First-principles data

At the PET-OMat-S (machine-learned potential) level, orthorhombic CdInBr3 (#62) shows a cell volume (Z = 4) of 659.0 Å³.
According to r²SCAN, triclinic W4V8Hf7PtO48 (#1) has a cell volume (68 atoms) of 1164 Å³.
According to r²SCAN+U, triclinic FeCaSb4O12 (#2) has a cell volume (18 atoms) of 227.2 Å³.
According to r²SCAN, K2InIO6 (Fm-3m) has a cell volume of 522.4 Å³, a number of formula units Z of 4 and a volume per atom of 13.06 Å³.
According to MS2, trigonal AlBaGeH (#156) has a cell volume of 85.26 Å³, a number of atoms in the cell of 4 and a volume per atom of 21.31 Å³.
At the r²SCAN level, tetragonal SnMn2CrN (#123) shows a cell volume (5 atoms) of 69.45 Å³.
According to HSE, V2Ru (I4/mmm) has a cell volume (Z = 2) of 77.80 Å³.
According to r²SCAN+rVV10, MgS2O6·6H2O (P-1) has a cell volume of 278.1 Å³, a number of formula units Z of 1 and a volume per atom of 10.30 Å³.
At the DFT-LDA level, tetragonal In3Fe (#136) shows a cell volume of 315.7 Å³, a number of atoms in the cell of 16 and a volume per atom of 19.73 Å³.
According to GGA-PBEsol, orthorhombic PbCa3Se4 (#47) has a cell volume of 210.1 Å³, a number of formula units Z of 1 and a volume per atom of 26.26 Å³.
According to r²SCAN, tetragonal Ti3Si4 (#139) has a cell volume of 204.5 Å³, a number of formula units Z of 2 and a volume per atom of 14.61 Å³.
According to r²SCAN, tetragonal Ga3NiSr (#107) has a cell volume of 191.5 Å³ and a number of atoms in the cell of 10.
At the DFT-LDA level, Mo2Ru (I4/mmm) shows a cell volume (6 atoms) of 87.19 Å³ and a volume per atom of 14.53 Å³.
According to PET-MAD-S 1.6 (machine-learned potential), cubic CdLi2Ge (#225) has a cell volume (16 atoms) of 261.0 Å³.
At the r²SCAN level, rhombohedral CsAsS2 (#166) shows a cell volume (hexagonal axes, Z = 3) of 311.6 Å³.
At the r²SCAN level, orthorhombic ZrGd2O5 (#62) shows a cell volume (Z = 4) of 473.3 Å³.
At the GGA-PBEsol level, orthorhombic NiRuMo2 (#25) shows a cell volume (Z = 1) of 54.38 Å³.
At the PET-OMat-S (machine-learned potential) level, L12 ScGa3 (Pm-3m) shows a cell volume of 70.13 Å³, a number of atoms in the cell of 4 and a volume per atom of 17.53 Å³.
According to WC, TaAs (P-6m2) has a cell volume (2 atoms) of 34.35 Å³.
According to GGA-PBEsol, monoclinic magnesium dicarbide (#12) has a cell volume (Z = 4) of 142.2 Å³ and a volume per atom of 11.85 Å³.
According to SevenNet-0 (machine-learned potential), hexagonal Co12Hf2P7 (#174) has a cell volume (21 atoms) of 243.3 Å³.
At the r²SCAN+rVV10 level, orthorhombic ZnBa2SbSe5 (#36) shows a cell volume (Z = 4) of 1025 Å³ and a volume per atom of 28.48 Å³.
According to rev-vdW-DF2, tetragonal beryllium dibromide (#137) has a cell volume of 142.5 Å³ and a number of atoms in the cell of 6.
According to r²SCAN+rVV10, tetragonal BiPb2Eu (#123) has a cell volume of 119.4 Å³ and a number of formula units Z of 1.